## Ca2Au3Al4Ge2 [Cmmm]
DFT-r2SCAN results
R at λ = 450 nm: 42 %
R at λ = 550 nm: 38 %
R at λ = 633 nm: 49 %
R at λ = 650 nm: 51 %

## YZr2N3 [I4/mmm]
DFT-r2SCAN results
C11: 424 GPa
C12: 150 GPa
C13: 104 GPa
C33: 472 GPa
C44: 147 GPa
C66: 186 GPa

## CoFeGe2O6 [C2/c]
r2SCAN+U results
number of electrons in occupied 3d states per Co atom: 7.2
occupied Co 3d band centre relative to the VBM: -3.79 eV
number of electrons in occupied 3d states per Fe atom: 6.2
occupied Fe 3d band centre relative to the VBM: -3.40 eV
number of electrons in occupied 4s states per Ge atom: 0.5
occupied Ge 4s band centre relative to the VBM: -9.59 eV

## ZnFe3O(PO4)3 [P21/m]
r2SCAN+U results
Bader partial charge averaged over Zn sites: 1.47 e
Bader partial charge averaged over Fe sites: 2.00 e
Bader partial charge averaged over P sites: 3.88 e
Bader partial charge averaged over O sites: -1.47 e

## Tl2AgCuS2 [Ibam]
r2SCAN+rVV10 results
energy above hull (E_hull): 31 meV atom⁻¹
atomisation energy per atom: 3.32 eV atom⁻¹
density: 8.18 g cm⁻³
formation energy with SOC: -0.247 eV atom⁻¹

## wurtzite GaN [P63mc], interstitial Au, in the growth that favours it most
r2SCAN with HSE06 band edges results
remark: further charges may be stable
E_form at the VBM (q = +1): 5.93 eV
E_form at the VBM (q = -1): 12.65 eV

## Nb2Mo3S7Se3, free-standing 2D crystal
r2SCAN+D3(BJ) results
remark: doubtful
electron affinity (EA): 5.85 eV

## tetragonal Nd10S19 [P42/n], hydrogen interstitial (H_i), at the chemical potential limit most favorable to the defect
r2SCAN with HSE06 band edges results
remark: further charges may be stable
formation energy with the Fermi level at midgap: 1.12 eV

## triclinic C12H9BrCl2N2O4 [P-1]
r2SCAN+rVV10 results
electron effective mass along an axis tilted 9 degrees from [11−1]: 11 m0
electron effective mass along an axis tilted 9 degrees from [011]: 17 m0
effective mass of electrons at an angle of 19° to the normal of the (100) plane: 25 m0

## moganite (SiO2) [C2/c], interstitial Cu
r2SCAN with HSE06 band edges results
ε(2+/+) − E_v: 1.47 eV
E_c − ε(2+/+): 6.31 eV
ε(+/-) − E_v: 6.21 eV

## tetragonal V3Mn4Fe [P4/mmm]
DFT-r2SCAN results
Bader partial charge averaged over V sites: 0.60 e
Bader partial charge averaged over Mn sites: -0.40 e
Bader partial charge averaged over Fe sites: -0.21 e

## Cs3Pr2PmS6 [C2/m], Mg on Pm's site, in the growth that favours it most
r2SCAN+rVV10 with HSE06 band edges results
remark: further charges may be stable
E_form at the VBM (q = +3): -0.18 eV
E_form at the VBM (q = +2): 0.57 eV
E_form at the VBM (q = +1): 0.93 eV
E_form at the VBM (q = -1): 2.53 eV